Simulation summary

| formula | space group | case | theory | remark | result |
|---|---|---|---|---|---|
| MgBeSi2P4 | I-4 | Al on Mg's site | hybrid DFT (HSE06) | - | transition level above valence band (+1/0) 1.93 eV; transition level below conduction band (+1/0) 0.05 eV |
| Li3P7 | No. 19 | Ge_P center, crystallographic site 4a located at 0.03, 0.94, 0.57 | DD-RSH-CAM | further charges may be stable | transition level above valence band (0/-1) 0.62 eV; transition level below conduction band (0/-1) 2.26 eV |
| NaAgZnF4 | Imma | Ag vacancy | r2SCAN with HSE06 band edges | further charges may be stable | transition level above valence band (0/-1) 1.79 eV; transition level below conduction band (0/-1) 1.99 eV |
| body-centered tetragonal NbO2 | No. 88 | Va_Nb center, crystallographic site 16f, atomic coordinates (0.13, 0.38, 0.22) | r2SCAN with HSE06 band edges | further charges may be stable; The perfect crystal gains by a distortion that a defect or a carrier set off in another calculation, so it is probably unstable at 0 K, and these numbers are for the undistorted form | transition level above valence band (+3/-1) 0.95 eV |
| Y(CN2)F | P21/m | interstitial Y | hybrid DFT (HSE06) | - | transition level above valence band (+3/+1) 2.49 eV; transition level below conduction band (+3/+1) 2.07 eV; transition level above valence band (+1/0) 3.56 eV; transition level below conduction band (+1/0) 0.99 eV |
| NaErO2 | C2/c | interstitial H | r2SCAN with HSE06 band edges | 4f levels left out | transition level above valence band (+1/-1) 4.04 eV; transition level below conduction band (+1/-1) 1.83 eV |
| zinc blende GaAs | - | H_i–N_As complex | DFT (r2SCAN) | the host may rearrange around N_As–H_i(-1) | transition level above valence band (0/-1) 0.90 eV |
| corundum (Al2O3) | - | Va_Al–F_O complex | PBE0 | the host may rearrange around F_O–v_Al(+1) | transition level above valence band (+1/0) 1.47 eV |